Simulation summary

[r²SCAN] YCuPO (P4/nmm): states at the Fermi level = 0.34 per eV per atom
[r²SCAN+rVV10] amorphous Si90Zr10 oxide (remark: a learned potential made the glass; the cells have voids; this method failed its lab check; its conductivities tend to be low): Allen-Feldman thermal conductivity (600 K) = 1.05 W/(m K)
[r²SCAN+rVV10] MgNi2Bi4 intermetallic (Cmcm), (001) surface plane, outermost layer 2 Bi, subsurface MgNi2: cleavage energy = 37.9 meV/Å², tensile surface stress averaged over directions = 0.5 N/m
[mBEEF] titanium vanadium silicide (TiVSi) (P4/nmm): density of states within about 0.2 eV of the Fermi level = 0.535 states/eV per atom
[MACE-MPA-0 (machine-learned potential)] ordered Zn0.5Cd0.5S0.75Se0.25 (Pmm2): energy of formation = -0.70 eV/atom
[r²SCAN] Zn3In5 intermetallic (Cmmm): states at the Fermi level per eV per atom of its element (Zn 3d) = 0.008, states at the Fermi level per eV per atom of its element (In 5s) = 0.11, states at the Fermi level per eV per atom of its element (In 5p) = 0.35
[r²SCAN+SOC] zinc telluride (ZnTe) (P6_422) (remark: The undoped crystal's own electrons and holes change the coefficient by 10 μV/K or more up to 10¹⁸ per cm³ at 900 K, and the second set's often at heavier doping and lower temperature too. Those values hang on the gap, and on giving electrons and holes the same relaxation time. r2SCAN usually makes a gap too narrow. HSE06 gives these bands a gap of 1.28 eV): undoped Seebeck coefficient (600 K) = -192 μV/K, undoped Seebeck coefficient (900 K) = -150 μV/K
[r²SCAN+rVV10] glassy Pb-Nb-Hf-Bi-O (cation ratio Pb:Nb:Hf:Bi = 45:27:20:8) (remark: a learned potential made the glass): density = 7.69 g/cm³